1. monoclinic Cs2RbGe2Br7 in C2/m, barium dopant on a rubidium site: hybrid DFT (HSE06) ε(0/+1) − E_v 1.77 eV, E_c − ε(0/+1) 0.00 eV
2. cubic nickel aluminum germanide Ni6AlGe in Fm-3m, double counting: fixed, bands: r2scan, kelvin: 600: r2SCAN+DMFT at 600 K with a fixed double counting proportion of states on the magnetic ions at the poorer edge of the DMFT band gap, defined as 0 if the gap is absent or set by a broad band 0.00 %
3. monoclinic YAuOSe in P21: DFT (r2SCAN) m*_DOS (electrons) 2.6 m₀, effective conduction band density of states (300 K) 1.1e+20 cm⁻³, energy offset of the second conduction band from the first 0.00 eV, valence-band hole effective mass 1.0 m₀, m*_DOS,h 2.0 m₀, N_V (300 K) 7.2e+19 cm⁻³
4. tetragonal platinum indium arsenide Pt7InAs2 in I4/mmm: DFT (r2SCAN) ε_2 at 0.5 eV excluding the intraband (Drude) term 37, ε_2 at 0.75 eV excluding the intraband (Drude) term 47, ε_2 at 1 eV excluding the intraband (Drude) term 46, ε_2 at 1.25 eV excluding the intraband (Drude) term 36, ε_2 at 1.5 eV excluding the intraband (Drude) term 29, ε_2 at 2 eV excluding the intraband (Drude) term 23
5. orthorhombic Ba-Ca-Ag compound BaCaAg3 in Cmcm: r2SCAN+rVV10 shear elastic modulus 16 GPa, tensile modulus 43 GPa
6. triclinic KC4N3 (potassium tricyanomethide) in P-1: DFT (r2SCAN) shear elastic modulus 4.8 GPa, tensile modulus 12.6 GPa, transverse contraction ratio 0.31, crystallographic density D_x 1.50 g/cm^3, bulk modulus 9.9 GPa, universal anisotropy 3.8
7. EuCO3 in Pnma, at 300 K: DFT (r2SCAN) frequency at 50% cumulative lattice thermal conductivity for 100 nm grains 58 cm-1, frequency at 90% cumulative lattice thermal conductivity for 100 nm grains 184 cm-1
8. Zr3Pd4Bi4 in I-42m, holes: r2SCAN+SOC (remark: The undoped crystal's own electrons and holes change the coefficient by 10 μV/K or more up to 10¹⁹ per cm³ at 600 K and up to 10²⁰ at 900 K, and the second set's often at heavier doping and lower temperature too. Those values, of which some even have their sign reversed, hang on the gap, and on giving electrons and holes the same relaxation time. HSE06 gives these bands a gap of 0.54 eV) Seebeck coefficient α for a doping density of 1e+18/cm³ at 900 K -88 μV/K, Seebeck coefficient α for a doping density of 1e+19/cm³ at 900 K 87 μV/K, Seebeck coefficient α for a doping density of 1e+20/cm³ at 900 K 303 μV/K, Seebeck coefficient α for a doping density of 1e+21/cm³ at 900 K 138 μV/K